Calculated properties

paraelectric CsH2PO4 was studied in r2SCAN, where its electrons per atom (filled shells, O 2p) equals 5.1 and its band centre from the valence band top (filled shells, O 2p) equals -2.70 eV.

AlB2-type YbB2 was studied in r2SCAN, where its electrons per atom (filled shells, Yb 5d) equals 1.9, its band centre from the Fermi level (filled shells, Yb 5d) equals -3.91 eV, its electrons per atom (filled shells, Yb 4f) equals 13.4, its band centre from the Fermi level (filled shells, Yb 4f) equals -0.72 eV, its electrons per atom (filled shells, B 2p) equals 2.4 and its band centre from the Fermi level (filled shells, B 2p) equals -2.97 eV.

Within r²SCAN+rVV10, rhombohedral ordered HgTe0.5Se0.5 (space group R3m, rhombohedral) is found to have an electrons per atom (filled shells, Hg 5d) of 10, a band centre from the Fermi level (filled shells, Hg 5d) of -7.03 eV, an electrons per atom (filled shells, Te 5s) of 1.9, a band centre from the Fermi level (filled shells, Te 5s) of -11.34 eV, an electrons per atom (filled shells, Te 5p) of 4.8 and a band centre from the Fermi level (filled shells, Te 5p) of -2.48 eV.

tetragonal YPd3B (space group P4mm, tetragonal) was studied in r2SCAN, where its electrons per atom (filled shells, Y 4d) equals 1.8, its band centre from the Fermi level (filled shells, Y 4d) equals -3.29 eV, its electrons per atom (filled shells, Pd 4d) equals 9.2, its band centre from the Fermi level (filled shells, Pd 4d) equals -3.87 eV, its electrons per atom (filled shells, B 2p) equals 2.5 and its band centre from the Fermi level (filled shells, B 2p) equals -4.12 eV.

tetragonal BaZn12 (space group I4/mmm, tetragonal) was studied in r2SCAN, where its electrons per atom (filled shells, Ba 5p) equals 6.0, its band centre from the Fermi level (filled shells, Ba 5p) equals -13.11 eV, its electrons per atom (filled shells, Zn 3d) equals 10 and its band centre from the Fermi level (filled shells, Zn 3d) equals -7.63 eV.

orthorhombic HgCdAsBr (space group Pmma, orthorhombic) was studied in r²SCAN+rVV10, where its electrons per atom (filled shells, As 4p) equals 4.3, its band centre from the valence band top (filled shells, As 4p) equals -1.63 eV, its electrons per atom (filled shells, Br 4p) equals 5.7 and its band centre from the valence band top (filled shells, Br 4p) equals -2.41 eV.

Within r2SCAN, Na5WO6 (space group C2/m) is found to have an electrons per atom (filled shells, W 5d) of 3.0, a band centre from the Fermi level (filled shells, W 5d) of -3.83 eV, an electrons per atom (filled shells, O 2p) of 5.0 and a band centre from the Fermi level (filled shells, O 2p) of -1.77 eV.

Within r2SCAN, rhombohedral SrAgAuIn (space group R3m, rhombohedral) is found to have an electrons per atom (filled shells, Ag 4d) of 9.8, a band centre from the Fermi level (filled shells, Ag 4d) of -5.14 eV, an electrons per atom (filled shells, Au 5d) of 9.7, a band centre from the Fermi level (filled shells, Au 5d) of -4.73 eV, an electrons per atom (filled shells, In 5s) of 1.5 and a band centre from the Fermi level (filled shells, In 5s) of -5.84 eV.

Hf2TiAlC (space group P4/mmm) was studied in r2SCAN, where its electrons per atom (filled shells, Hf 5d) equals 3.1, its band centre from the Fermi level (filled shells, Hf 5d) equals -2.71 eV, its electrons per atom (filled shells, Ti 3d) equals 2.8, its band centre from the Fermi level (filled shells, Ti 3d) equals -2.05 eV, its electrons per atom (filled shells, Al 3p) equals 2.5 and its band centre from the Fermi level (filled shells, Al 3p) equals -2.60 eV.

Within r²SCAN+U, tetragonal Ba2YCr3O8 (space group P4/mmm, tetragonal) is found to have an electrons per atom (filled shells, O 2p) of 5.1 and a band centre from the Fermi level (filled shells, O 2p) of -3.84 eV.

Within r2SCAN, tetragonal Cs3ZrOF5 (space group I4mm, tetragonal) is found to have an electrons per atom (filled shells, F 2p) of 5.7 and a band centre from the valence band top (filled shells, F 2p) of -3.11 eV.

monoclinic BaLa8Ir4 (space group C2/m, monoclinic) was studied in r2SCAN, where its electrons per atom (filled shells, Ir 5d) equals 8.0 and its band centre from the Fermi level (filled shells, Ir 5d) equals -2.88 eV.

Within r2SCAN, L12 TaCo3 (space group Pm-3m, cubic) is found to have an electrons per atom (filled shells, Ta 5d) of 4.1, a band centre from the Fermi level (filled shells, Ta 5d) of -3.36 eV, an electrons per atom (filled shells, Co 3d) of 7.9 and a band centre from the Fermi level (filled shells, Co 3d) of -2.01 eV.

orthorhombic TiW (space group Cmmm, orthorhombic) was studied in r2SCAN, where its electrons per atom (filled shells, Ti 3d) equals 2.9, its band centre from the Fermi level (filled shells, Ti 3d) equals -1.46 eV, its electrons per atom (filled shells, W 5d) equals 5.1 and its band centre from the Fermi level (filled shells, W 5d) equals -2.05 eV.

orthorhombic Ag7Au2In2Sn (space group Imm2, orthorhombic) was studied in r2SCAN, where its electrons per atom (filled shells, In 5p) equals 2.5, its band centre from the Fermi level (filled shells, In 5p) equals -3.43 eV, its electrons per atom (filled shells, Sn 5s) equals 1.6, its band centre from the Fermi level (filled shells, Sn 5s) equals -7.67 eV, its electrons per atom (filled shells, Sn 5p) equals 3.3 and its band centre from the Fermi level (filled shells, Sn 5p) equals -3.25 eV.

Ag12Zn2Ga5 (space group C2/m) was studied in r2SCAN, where its electrons per atom (filled shells, Ga 4p) equals 2.5 and its band centre from the Fermi level (filled shells, Ga 4p) equals -3.54 eV.

tetragonal Ca2Ir5InB2 (space group P4/mbm, tetragonal) was studied in r2SCAN, where its electrons per atom (filled shells, Ir 5d) equals 8.1, its band centre from the Fermi level (filled shells, Ir 5d) equals -2.79 eV, its electrons per atom (filled shells, In 5s) equals 1.1, its band centre from the Fermi level (filled shells, In 5s) equals -6.68 eV, its electrons per atom (filled shells, In 5p) equals 2.5 and its band centre from the Fermi level (filled shells, In 5p) equals -3.52 eV.

Within r²SCAN+U, monoclinic Ba3Sn2VO9 (space group C2/m, monoclinic) is found to have an electrons per atom (filled shells, V 3d) of 2.9, a band centre from the valence band top (filled shells, V 3d) of -3.34 eV, an electrons per atom (filled shells, O 2p) of 5.2 and a band centre from the valence band top (filled shells, O 2p) of -2.92 eV.

monoclinic C14H12BrNO (space group P21, monoclinic) was studied in r²SCAN+rVV10, where its electrons per atom (filled shells, C 2p) equals 2.8, its band centre from the valence band top (filled shells, C 2p) equals -5.17 eV, its electrons per atom (filled shells, H 1s) equals 0.6, its band centre from the valence band top (filled shells, H 1s) equals -5.85 eV, its electrons per atom (filled shells, O 2p) equals 4.1 and its band centre from the valence band top (filled shells, O 2p) equals -4.99 eV.

Within r2SCAN, monoclinic LiEu2RuO6 (space group P21/c, monoclinic) is found to have an electrons per atom (filled shells, O 2p) of 4.8 and a band centre from the valence band top (filled shells, O 2p) of -2.75 eV.

Within r²SCAN+rVV10, orthorhombic InTe2 (space group Cmcm, orthorhombic) is found to have an electrons per atom (filled shells, In 5s) of 1.2, a band centre from the Fermi level (filled shells, In 5s) of -5.72 eV, an electrons per atom (filled shells, In 5p) of 1.8, an electrons per atom (filled shells, Te 5s) of 1.8, a band centre from the Fermi level (filled shells, Te 5s) of -11.00 eV and an electrons per atom (filled shells, Te 5p) of 4.2.

Within r²SCAN+rVV10, tetragonal Ac2SnO2 (space group I4/mmm, tetragonal) is found to have an electrons per atom (filled shells, Ac 6d) of 1.3, a band centre from the valence band top (filled shells, Ac 6d) of -3.32 eV, an electrons per atom (filled shells, Ac 5f) of 0.4, a band centre from the valence band top (filled shells, Ac 5f) of -2.95 eV, an electrons per atom (filled shells, Sn 5s) of 1.5 and a band centre from the valence band top (filled shells, Sn 5s) of -6.34 eV.

Within r2SCAN, orthorhombic Rh2PtAl (space group Cmmm, orthorhombic) is found to have an electrons per atom (filled shells, Rh 4d) of 8.3, a band centre from the Fermi level (filled shells, Rh 4d) of -2.70 eV, an electrons per atom (filled shells, Pt 5d) of 8.8, a band centre from the Fermi level (filled shells, Pt 5d) of -3.95 eV, an electrons per atom (filled shells, Al 3p) of 2.1 and a band centre from the Fermi level (filled shells, Al 3p) of -4.23 eV.

Within r2SCAN, rhombohedral Ba2PbB6O12 (space group R-3c, rhombohedral) is found to have an electrons per atom (filled shells, Ba 5p) of 5.9, a band centre from the valence band top (filled shells, Ba 5p) of -10.78 eV, an electrons per atom (filled shells, Pb 6s) of 1.9, a band centre from the valence band top (filled shells, Pb 6s) of -4.94 eV, an electrons per atom (filled shells, Pb 6p) of 0.8 and a band centre from the valence band top (filled shells, Pb 6p) of -3.38 eV.